First-principles data

Crystal & Symmetry & Case & Theory & Result \\
\hline
NaLaTe$_2$ & R$\bar{3}$m, #166 & point defect H$_{i}$ & the study of a defect (r2SCAN+rVV10, against HSE06's band edges) & E$_{form}$ (mid-gap Fermi level, growth conditions favoring the defect) 1.66 eV \\
KCu$_3$S$_2$ & P$\bar{3}$m1, #164 & point defect H$_{i}$ & the study of a defect (r2SCAN, against HSE06's band edges) & E$_{form}$ (mid-gap Fermi level, growth conditions favoring the defect) 1.65 eV \\
MoSeBr & F-43m & interstitial H & the study of a defect (r2SCAN+rVV10, against HSE06's band edges) & E$_{form}$ (mid-gap Fermi level, growth conditions favoring the defect) 2.17 eV; defect formation energy of interstitial hydrogen in the +1 charge state for E$_F$ at the top of the valence band 1.32 eV \\
TlCaI$_3$ & Pnma, #62 & point defect Na$_{Ca}$ & the study of a defect (r2SCAN+rVV10, against HSE06's band edges, with one trapped carrier's self-interaction removed) & E$_{form}$ (mid-gap Fermi level, growth conditions favoring the defect) 0.15 eV; emission peak energy 2.16 eV; classical capture barrier 1.37 eV \\
α-lead orthovanadate & C2, #5 & point defect Tl$_{Pb}$ & the study of a defect (r2SCAN, against HSE06's band edges) & E$_{form}$ (mid-gap Fermi level, growth conditions favoring the defect) 0.24 eV \\
YAgS$_2$ & Pnma, #62 & point defect P$_{S}$ & the study of a defect (r2SCAN+rVV10, against HSE06's band edges) & E$_{form}$ (mid-gap Fermi level, growth conditions favoring the defect) 1.71 eV; photon energy at the acceptor emission maximum 1.90 eV; classical capture barrier 1.96 eV \\
Ca2AsCl & R-3m & interstitial H & the study of a defect (r2SCAN+rVV10, against HSE06's band edges) & E$_{form}$ (mid-gap Fermi level, growth conditions favoring the defect) 0.85 eV; defect formation energy of interstitial hydrogen in the +1 charge state for E$_F$ at the top of the valence band 0.41 eV \\
Y$_4$Te$_3$S$_4$ & C2/m, #12 & point defect Ca$_{Y}$ & the study of a defect (r2SCAN, against HSE06's band edges) & E$_{form}$ (mid-gap Fermi level, growth conditions favoring the defect) 0.39 eV \\
LaLuSe3 & Cmcm & interstitial H & the study of a defect (r2SCAN+rVV10, against HSE06's band edges) & E$_{form}$ (mid-gap Fermi level, growth conditions favoring the defect) 1.38 eV \\
calcium antimonide & Pnma, #62 & point defect H$_{i}$ & the study of a defect (r2SCAN+rVV10, against HSE06's band edges, with one trapped carrier's self-interaction removed) & E$_{form}$ (mid-gap Fermi level, growth conditions favoring the defect) 0.50 eV \\
monoclinic lithium indium chloride & - & point defect H$_{i}$ & the study of a defect (r2SCAN+rVV10, against HSE06's band edges) & E$_{form}$ (mid-gap Fermi level, growth conditions favoring the defect) 1.02 eV \\
Cs$_2$CdBr$_6$ & P2/m, #10 & point defect H$_{i}$ & the study of a defect (r2SCAN+rVV10, against HSE06's band edges) & E$_{form}$ (mid-gap Fermi level, growth conditions favoring the defect) 0.12 eV \\